Computed values

* BaCoAl4Si2 (P4/mmm): r2SCAN energy above the ground-state hull 63 meV/atom, cohesive energy per atom 4.15 eV/atom, total DOS at the Fermi energy 0.29 per eV per atom, unrenormalised electronic heat capacity coefficient 5.44 mJ/(mol K²), D_calc 4.09 g/cc
* Mg₂Si (P-62m, No. 189): r2SCAN energy above the ground-state hull 96 meV/atom, cohesive energy per atom 2.80 eV/atom, total DOS at the Fermi energy 0.16 per eV per atom, unrenormalised electronic heat capacity coefficient 1.11 mJ/(mol K²), D_calc 2.18 g/cc [measured: Mg2Si (fluorite, Fm-3m): density 1.95 g/cm³ (calculated from lattice constant)]
* SnNb₄C₂Se (P-6m2, No. 187): r2SCAN energy above the ground-state hull 32 meV/atom, cohesive energy per atom 6.47 eV/atom, total DOS at the Fermi energy 0.39 per eV per atom, unrenormalised electronic heat capacity coefficient 7.36 mJ/(mol K²), D_calc 8.01 g/cc, energy of formation including the spin-orbit interaction -0.630 eV/atom
* Bi2FeSbO8 (Cmmm): r2SCAN energy above the ground-state hull 137 meV/atom, cohesive energy per atom 4.13 eV/atom, total DOS at the Fermi energy 0.21 per eV per atom, unrenormalised electronic heat capacity coefficient 5.9 mJ/(mol K²), D_calc 7.63 g/cc, energy of formation including the spin-orbit interaction -1.164 eV/atom
* YNi3Cu2 (P6/mmm): r2SCAN energy above the ground-state hull 6 meV/atom, cohesive energy per atom 4.56 eV/atom, total DOS at the Fermi energy 0.65 per eV per atom, unrenormalised electronic heat capacity coefficient 9.18 mJ/(mol K²), D_calc 7.95 g/cc
* GaCo₆Ti (P4/mmm, No. 123): r2SCAN energy above the ground-state hull 158 meV/atom, cohesive energy per atom 4.58 eV/atom, total DOS at the Fermi energy 0.48 per eV per atom, unrenormalised electronic heat capacity coefficient 9.04 mJ/(mol K²), D_calc 8.46 g/cc
* Nb5Si3 (I4/mcm): r2SCAN energy above the ground-state hull 0.0 meV/atom, cohesive energy per atom 6.51 eV/atom, total DOS at the Fermi energy 0.37 per eV per atom, unrenormalised electronic heat capacity coefficient 7.04 mJ/(mol K²), D_calc 7.07 g/cc [measured: density 7.16 g/cm³]
* AgAl2 (Pmmn): r2SCAN energy above the ground-state hull 16 meV/atom, cohesive energy per atom 3.36 eV/atom, total DOS at the Fermi energy 0.29 per eV per atom, unrenormalised electronic heat capacity coefficient 2.04 mJ/(mol K²), D_calc 5.51 g/cc
* Sc5PtAu2 (Pbam): r2SCAN energy above the ground-state hull 32 meV/atom, cohesive energy per atom 4.93 eV/atom, total DOS at the Fermi energy 0.76 per eV per atom, unrenormalised electronic heat capacity coefficient 14.32 mJ/(mol K²), D_calc 8.25 g/cc, energy of formation including the spin-orbit interaction -0.868 eV/atom
* La6NiAl2 (P-62m): r2SCAN energy above the ground-state hull 56 meV/atom, cohesive energy per atom 4.18 eV/atom, total DOS at the Fermi energy 0.89 per eV per atom, unrenormalised electronic heat capacity coefficient 18.90 mJ/(mol K²), D_calc 5.94 g/cc
* AlBa₆Sb₂ (P-62m, No. 189): r2SCAN+rVV10 energy above the ground-state hull 28 meV/atom, cohesive energy per atom 3.30 eV/atom, total DOS at the Fermi energy 0.58 per eV per atom, unrenormalised electronic heat capacity coefficient 12.33 mJ/(mol K²), D_calc 4.76 g/cc, energy of formation including the spin-orbit interaction -0.782 eV/atom
* MnFe7 (Im-3m): r2SCAN energy above the ground-state hull 64 meV/atom, cohesive energy per atom 4.42 eV/atom, total DOS at the Fermi energy 0.59 per eV per atom, unrenormalised electronic heat capacity coefficient 11.20 mJ/(mol K²), D_calc 7.64 g/cc
* NbPSe (Immm, No. 71): r2SCAN energy above the ground-state hull 57 meV/atom, cohesive energy per atom 4.95 eV/atom, total DOS at the Fermi energy 0.35 per eV per atom, unrenormalised electronic heat capacity coefficient 2.52 mJ/(mol K²), D_calc 6.38 g/cc
* La3O2Se2 (C2/m): r2SCAN energy above the ground-state hull 88 meV/atom, cohesive energy per atom 6.20 eV/atom, total DOS at the Fermi energy 0.30 per eV per atom, unrenormalised electronic heat capacity coefficient 4.90 mJ/(mol K²), D_calc 6.22 g/cc
* RhTeS₂ (R-3m, No. 166): r2SCAN energy above the ground-state hull 92 meV/atom, cohesive energy per atom 3.74 eV/atom, total DOS at the Fermi energy 0.29 per eV per atom, unrenormalised electronic heat capacity coefficient 2.72 mJ/(mol K²), D_calc 5.77 g/cc, energy of formation including the spin-orbit interaction -0.343 eV/atom
* Pt₆HfSc (P4/mmm, No. 123): r2SCAN energy above the ground-state hull 0.0 meV/atom, cohesive energy per atom 6.71 eV/atom, total DOS at the Fermi energy 0.43 per eV per atom, unrenormalised electronic heat capacity coefficient 8.16 mJ/(mol K²), D_calc 18.19 g/cc, energy of formation including the spin-orbit interaction -1.122 eV/atom
* Pt₄IrCo₃ (Pmma, No. 51): r2SCAN energy above the ground-state hull 57 meV/atom, cohesive energy per atom 5.57 eV/atom, total DOS at the Fermi energy 0.79 per eV per atom, unrenormalised electronic heat capacity coefficient 14.80 mJ/(mol K²), D_calc 17.23 g/cc, energy of formation including the spin-orbit interaction -0.063 eV/atom
* Pd₂AgSe₃ (P-3m1, No. 164): r2SCAN energy above the ground-state hull 2 meV/atom, cohesive energy per atom 3.43 eV/atom, total DOS at the Fermi energy 0.05 per eV per atom, unrenormalised electronic heat capacity coefficient 0.78 mJ/(mol K²), D_calc 7.52 g/cc
* FeEu₂SbO₆ (C2/m, No. 12): r2SCAN+U energy above the ground-state hull 24 meV/atom, total DOS at the Fermi energy 0.97 per eV per atom, unrenormalised electronic heat capacity coefficient 22.8 mJ/(mol K²), D_calc 7.59 g/cc, energy of formation including the spin-orbit interaction -2.507 eV/atom
* AlNi₈ (I4/mmm, No. 139): r2SCAN energy above the ground-state hull 24 meV/atom, cohesive energy per atom 4.70 eV/atom, total DOS at the Fermi energy 0.85 per eV per atom, unrenormalised electronic heat capacity coefficient 18.09 mJ/(mol K²), D_calc 8.56 g/cc
* ZnNbTi (C2/m, No. 12): r2SCAN energy above the ground-state hull 74 meV/atom, cohesive energy per atom 4.30 eV/atom, total DOS at the Fermi energy 0.64 per eV per atom, unrenormalised electronic heat capacity coefficient 4.50 mJ/(mol K²), D_calc 6.96 g/cc
* ScMgGa3 (Cmcm): r2SCAN energy above the ground-state hull 27 meV/atom, cohesive energy per atom 3.27 eV/atom, total DOS at the Fermi energy 0.26 per eV per atom, unrenormalised electronic heat capacity coefficient 3.00 mJ/(mol K²), D_calc 5.13 g/cc
* Ga₃AuRu₂ (P4/mmm, No. 123): r2SCAN energy above the ground-state hull 58 meV/atom, cohesive energy per atom 4.36 eV/atom, total DOS at the Fermi energy 0.26 per eV per atom, unrenormalised electronic heat capacity coefficient 3.66 mJ/(mol K²), D_calc 11.68 g/cc, energy of formation including the spin-orbit interaction -0.276 eV/atom
* PdRhSrSb₂ (P4/nmm, No. 129): r2SCAN energy above the ground-state hull 32 meV/atom, cohesive energy per atom 4.08 eV/atom, total DOS at the Fermi energy 0.55 per eV per atom, unrenormalised electronic heat capacity coefficient 6.45 mJ/(mol K²), D_calc 7.86 g/cc, energy of formation including the spin-orbit interaction -0.787 eV/atom